Computed values

## LaY₂Rh (Pnma)
DFT (r2SCAN) results
site moments (La): 0.04 μB
site moments (Y): 0.04 μB

## IrCo₄Ag₃ (P3m1)
PBEsol+DMFT results
computed band gap: 0.00 eV

## InGaS2 (Pmn21)
r²SCAN+rVV10 results
computed band gap: 1.97 eV

## CsReO4 (Pnma)
DFT (r2SCAN) results
elastic constant (C11): 20.8 GPa
elastic constant (C12): 15.5 GPa
elastic constant (C13): 7.3 GPa
elastic constant (C22): 31.4 GPa
elastic constant (C23): 12.7 GPa
elastic constant (C33): 31.1 GPa

## amorphous aluminum silicon yttrium phosphorus oxide (Si/(Al+Si+Y+P) = 0.3, Y/(Al+Si+Y+P) = 0.26, P/(Al+Si+Y+P) = 0.14)
r²SCAN+rVV10 results
remark: a learned potential made the glass
mean Born charge (Al): 2.74 e
mean Born charge (O): -1.80 e
mean Born charge (P): 3.52 e
mean Born charge (Si): 3.22 e
mean Born charge (Y): 3.62 e

## AcRh₂Sn (R3̄m)
DFT (r2SCAN) results
unscreened plasma energy of free electrons: 3.99 eV
least unscreened plasma energy over polarisations: 2.85 eV
lowest plasmon: 11.49 eV
sunlight absorbed by an opaque piece: 43 %
daylight through a 10 nm film: 25 %
width of hyperbolic range: 0.00 eV

## C14H14Cu2I2N4 (C2/c)
r²SCAN+rVV10 results
energy above hull: 231 meV/atom
cohesive energy: 4.77 eV/atom
density: 2.42 g/cm³
formation energy with spin-orbit coupling: -0.015 eV/atom

## Sn2TeSe6 (C2/m)
r²SCAN+rVV10 results
computed band gap: 0.30 eV

## C22H12Se4 (P-1), on the lattice of C22H12S4
HSE06+D3(BJ) results
mean electron mass: 1.68 electron masses

## CaTiO₃ (R3c), (101̄4) surface
DFT (r2SCAN) results
remark: may be polar
surface energy: 1.58 J/m²

## BaAgZnSn₂ (I4̄m2)
DFT (r2SCAN) results
unscreened plasma energy of free electrons: 4.37 eV
least unscreened plasma energy over polarisations: 3.91 eV
lowest plasmon: 11.14 eV
sunlight absorbed by an opaque piece: 47 %
daylight through a 10 nm film: 22 %
width of hyperbolic range: 0.00 eV

## MgZnS₂ (Pna2₁)
DFT (r2SCAN) results
gap slope with pressure: 74.1 meV/GPa
computed gap slope with log volume: -5.06 eV
computed least direct gap slope with log volume: -5.06 eV
hydrostatic bulk modulus: 68.3 GPa